InB3N4 [P-43m] (+2% biaxial strain in the (111) plane, other dimensions held) was studied in HSE06+BSE, where its refractive index at 589 nm with excitons equals 2.413.
wurtsalt ZnZrN2 [P3m1] (+3% biaxial strain in the (0001) plane) was studied in HSE06+BSE, where its refractive index at 589 nm with excitons equals 3.093.
NaCdIrH6 [F-43m] (at the lattice parameters of NaMgIrH6) was studied in HSE06+BSE, where its refractive index at 589 nm with excitons equals 2.399.
MgZrN2 [R-3m] (-2% biaxial strain in the (0001) plane) was studied in HSE06+BSE, where its refractive index at 589 nm with excitons equals 3.237.
Within HSE06+BSE, cotunnite HfO2 [Pnma] (-2% uniaxial strain along [010]) is found to have a refractive index at 589 nm with excitons of 2.347. In experiments on unstrained HfO2 (phase not stated), the refractive index is 1.95 (infrared).